Within HSE, In2GaCl3 in P-1 is found to have a calculated energy band gap of 1.6 eV.

Within r²SCAN, Ag₂Au₃Zn₈ in C2/m is found to have an imaginary dielectric function ε2 (interband only) at 3 eV of 9.9 and an imaginary dielectric function ε2 (interband only) at 5 eV of 3.2.

Within r2SCAN+rVV10, a-SiO₂-Al₂O₃-ZrO₂ (molar ratio 67.1:22:11) (remark: a learned potential made the glass) is found to have a specific heat capacity in the harmonic approximation at 100 K of 0.246 J g⁻¹ K⁻¹, a specific heat capacity in the harmonic approximation at 150 K of 0.393 J g⁻¹ K⁻¹, a specific heat capacity in the harmonic approximation at 200 K of 0.516 J g⁻¹ K⁻¹, a specific heat capacity in the harmonic approximation at 250 K of 0.618 J g⁻¹ K⁻¹, a specific heat capacity in the harmonic approximation at 300 K of 0.702 J g⁻¹ K⁻¹ and a specific heat capacity in the harmonic approximation at 400 K of 0.826 J g⁻¹ K⁻¹.

Within r2SCAN+rVV10, MgF₂(100) deposited on BaGeF₆(112̄0) is found to have a work of interfacial separation of 0.40 J/m2, a shortest interatomic distance across the interface of 2.00 Å and an interface dipole potential step ΔV of 0.98 eV.

Ga₂Al₃AsSb₄ in P1 was studied in GGA-PBEsol, where its calculated maximum gap around the Fermi energy equals 0.403 eV and its calculated HOMO-LUMO gap equals 0.403 eV.

Within GGA-PBEsol, the Ca_Ba defect in barium disilicide in P6/mmm (sublattice concentration 1/12) is found to have a substitution energy E_sub of 0.5 eV.

Mo₃Se₂S₄ in P6̄m2 was studied in r2SCAN and r2SCAN+rVV10 (remark: signs depend on the cell's orientation), where its Pockels tensor component r22 (electronic part) equals -0.13 pm/V.

YbHfO₃ in Pnma was studied in r²SCAN, where its Hf-site Vzz equals 5.62 ×10²¹ V/m², its Hf quadrupolar asymmetry parameter ηQ equals 0.86, its magnitude of the Hf quadrupole coupling constant equals 458 MHz and its highest-frequency Hf NQR line equals 90.3 MHz.

Pr2CoTiO6 in P21/c was studied in r2SCAN+U, where its Pugh ratio (K/G) equals 2.28, its longitudinal wave velocity equals 6.42 km s⁻¹, its shear-wave speed cs equals 3.38 km s⁻¹, its average speed of sound equals 3.78 km s⁻¹, its θ_Debye equals 488 K and its minimum lattice thermal conductivity equals 1.4 W/m-K.

Within r²SCAN, Hf₄InAlC₂ in P6̄m2 is found to have a resistivity × MFP, worst axis of 58.7 ×10⁻¹⁶ Ω m².

Within r²SCAN, In₂Sn in Fm3̄m is found to have a N(EF) of 0.22 per eV per atom.

layered cesium antimony iodide was studied in GGA-PBEsol, where its calculated direct band gap equals 1.34 eV.

Within r2SCAN+D3(BJ), TiSe₂Br₂ in C2/m (in the ZrSe₂Br₂ lattice) (remark: without LO-TO splitting) is found to have a top zone-centre optical mode of 339 cm^-1.

Within r2SCAN with HSE06 band edges, the La_Sr defect in SrYF₅ in C2/c is found to have a ZPL position for hole capture by a center of charge 0 of 8.26 eV, a relaxation energy for hole capture in charge state 0 of 1.81 eV, an average phonon energy ⟨ħω⟩ for hole trapping at a defect of charge 0 of 39 meV, a Huang–Rhys factor (lower bound) for hole capture in the 0 charge state of 46.1, a classical activation energy for non-radiative capture of a hole by the defect with charge 0 of 5.74 eV and a PL peak position for radiative hole capture by the 0 charge state of 6.45 eV.

B2 AuCd was studied in r²SCAN, where its imaginary dielectric function ε2 (interband only) at 3 eV equals 3.4 and its imaginary dielectric function ε2 (interband only) at 5 eV equals 2.9.

Within r²SCAN, CaZnSi₂As₄ in I4̄ is found to have an ε∞ (r2SCAN) of 10.62.

Within r²SCAN, Hf2ZrCo2 in P4/mbm is found to have a magnetization M of 0.0 μB per atom.

Within r²SCAN, the (101) face of YbMo₂Al₄ in I4/mmm (terminated by 2 Al, with Mo beneath) is found to have an outward shift δz of outer Al atoms with respect to mid-slab of 0.02 Å.

amorphous Si52La25Ba23 oxide was studied in r2SCAN+rVV10 (remark: a learned potential made the glass; this method failed its lab check; its conductivities tend to be low), where its κAF(100 K) equals 0.316 W/m-K, its κAF(150 K) equals 0.395 W/m-K, its κAF(200 K) equals 0.449 W/m-K, its κAF(250 K) equals 0.487 W/m-K, its κAF(400 K) equals 0.556 W/m-K and its κAF(500 K) equals 0.581 W/m-K.

Within r²SCAN, ZrNbAg in P4/nmm is found to have a mean ε2 over 800–2500 nm (interband only, no Drude term) of 31.

γ-MoC in P-6m2 (at 300 K) was studied in r²SCAN, where its frequency at 50% cumulative lattice thermal conductivity equals 165 cm^-1 and its frequency at 90% cumulative lattice thermal conductivity equals 243 cm^-1.

Within PET-OMat-S (machine-learned potential), Y₂Ir₆B in Fm3̄m is found to have a G_Hill of 113.4 GPa, an isotropic Young's modulus in the Voigt–Reuss–Hill (VRH) scheme of 290.7 GPa, an elastic stiffness c11 of 347.8 GPa, an elastic stiffness c12 of 158.7 GPa, an elastic stiffness c44 of 128.0 GPa and a maximum zone-centre phonon frequency ω_max of the modelled cell of 601.8 cm^-1.

The V_Mo⁰ defect (site 2 of 2) in Mo₂ZnO₄ in P1̄ (pure-element reservoirs, 42-atom supercell) was studied in r²SCAN, where its formation enthalpy equals 0.8 eV.

ZrRh in Cmmm was studied in GGA-PBEsol, where its unit-cell parameter a equals 6.476 Å, its b-axis length equals 6.859 Å, its c equals 3.102 Å, its density equals 9.358 g/cm3, its mean NN distance equals 2.771 Å and its average distance from Rh to its 13 nearest neighbors equals 2.957 Å.

Within r2SCAN+rVV10 with HSE06 band edges, a BaSe₃(100)/In₄Sn₃O₁₂(001) stack is found to have a band offset VBM(BaSe₃) − VBM(In₄Sn₃O₁₂) of 2.41 eV and a band offset CBM(BaSe₃) − CBM(In₄Sn₃O₁₂) of 1.49 eV.

Within DD-r2SCANH with spin-orbit coupling, Na₅InS₄ in P2₁/m is found to have an offset of the lowest direct gap above the band gap computed with DD-r²SCANH of 0.00 eV.

Within r2SCAN with HSE06 band edges, the V_As defect in arsenopyrite iron sulfarsenide (remark: further charges may be stable) is found to have a spectral width of the emission at T = 300 K (h⁺ capture, initial q = -1) of 0.26 eV.

Ni on V's site in LaV2O6(IO3) in Pbcm (site 4c at 0.47 0.25 0) was studied in r2SCAN with HSE06 band edges, where its no. of unpaired e⁻ (charge +3) equals 2, its no. of unpaired e⁻ (charge 0) equals 1, its no. of unpaired e⁻ (charge -2) equals 3 and its no. of unpaired e⁻ (charge -3) equals 2.

Within r2SCAN+U, Mg30CrSnO32 in P4/mmm is found to have an E_above_hull of 87 meV atom⁻¹, a density of 3.81 g/cm3 and a spin-orbit-corrected formation energy per atom of -2.888 eV per atom.

Zr₄ZnGa₃ in Pmm2 was studied in r²SCAN, where its 450 nm reflectance equals 40 %, its 550 nm reflectance equals 36 %, its 633 nm reflectance equals 43 % and its 650 nm reflectance equals 45 %.

CsSr₂AtO₆ in R3 was studied in r²SCAN, where its calculated direct band gap equals 1.78 eV, its calculated energy gap including spin-orbit interaction equals 1.77 eV and its calculated Eg^dir (with SOC) equals 1.82 eV.

Ca₆Mg₃Ag in P2₁/m was studied in r²SCAN, where its dNN(Ca–Ag) equals 3.07 Å, its Mg–Mg nearest-neighbor distance equals 3.20 Å and its dNN(Ca–Mg) equals 3.30 Å.